{"formula": "LaNi8", "sg": "R-3m", "xc": "r2SCAN", "net magnetic moment [μB/formula unit]": 4.18}
{"formula": "Al2 Eu1 Lu2 Zn1", "sg": "No. 139", "xc": "r2SCAN", "magnetic moment [μB/formula unit]": 0.00}
{"formula": "chromium niobate", "sg": "No. 65", "xc": "PBE", "remark": "other calculations of this phase find no net moment", "total spin moment [μB/formula unit]": 2.99}
{"formula": "Sr3Pa2PuP6", "sg": "C2/m", "xc": "r2SCAN+rVV10", "total magnetic moment per formula unit [μB]": 5.59}
{"formula": "Cs2TlBiBr6", "sg": "R-3", "xc": "r2SCAN+rVV10", "net magnetic moment [μB per formula unit]": 0.00}
{"formula": "RhIrO4", "sg": "Cmmm", "xc": "r2SCAN", "remark": "the magnetic order is undecided", "magnetic moment [μB/formula unit]": 0.42}
{"formula": "Be2 Zr1", "sg": "No. 141", "xc": "r2SCAN", "net moment per formula unit [μB]": 0.00}
{"formula": "Fe1 In1 O3", "sg": "No. 221", "xc": "r2SCAN", "remark": "another spin order may be lower", "magnetic moment per formula unit [μB]": 3.29}
{"formula": "Ca1 H6 N2 O6 P2", "sg": "No. 147", "xc": "r2SCAN+rVV10", "magnetic moment [μB/formula unit]": 0.00}
{"formula": "Ba1 Ca3 Ir1", "sg": "No. 194", "xc": "r2SCAN", "net magnetic moment [μB/formula unit]": 0.6}
{"formula": "beta-cadmium diphosphide", "sg": "No. 96", "xc": "r2SCAN", "magnetic moment [μB per formula unit]": 0.00}
{"formula": "Mn2Zr2CGe2", "sg": "I4/mmm", "xc": "HSEsol", "remark": "other calculations of this phase find no net moment", "magnetic moment per formula unit [μB]": 6.49}
{"formula": "Mn2Ir5AlB2", "sg": "P4/mbm", "xc": "r2SCAN", "total magnetic moment [μB/formula unit]": 0.00}
{"formula": "Bi1 Ir2 Te3", "sg": "No. 164", "xc": "r2SCAN+rVV10", "magnetic moment [μB/formula unit]": 0.00}
{"formula": "Al1 Co2 La2", "sg": "No. 15", "xc": "r2SCAN", "magnetic moment per formula unit [μB]": 0.00}
{"formula": "Ni4 O8 Sn1 Ti1", "sg": "No. 216", "xc": "RPBE", "remark": "not the ground state", "total spin moment [μB/formula unit]": 8.00}
{"formula": "B6 Ta1 Ti4", "sg": "No. 65", "xc": "r2SCAN", "magnetic moment per formula unit [μB]": 0.00}
{"formula": "In1 Re3 S8 W3", "sg": "No. 146", "xc": "r2SCAN+rVV10", "magnetic moment [μB per formula unit]": 0.00}
{"formula": "lithium oxide", "sg": "No. 174", "xc": "r2SCAN", "magnetic moment per formula unit [μB]": 0.00}
{"formula": "Ge1 In1 S3", "sg": "No. 148", "xc": "r2SCAN+rVV10", "net magnetic moment [μB per formula unit]": 0.00}
{"formula": "NiCu", "sg": "Pm-3m", "xc": "vdW-DF-C09", "total spin moment [μB/formula unit]": 0.18}
{"formula": "Ge1 Hf2 O6", "sg": "No. 14", "xc": "r2SCAN", "magnetic moment [μB/formula unit]": 0.00}
{"formula": "CuAu-ordered CuInS2", "sg": "P-4m2", "xc": "HSE06", "net moment per formula unit [μB]": 0.00}
{"formula": "B1 Co7 Cs16 Li16 O32", "sg": "No. 1", "xc": "HSE06", "remark": "the magnetic order is undecided", "total spin moment [μB/formula unit]": 6.00}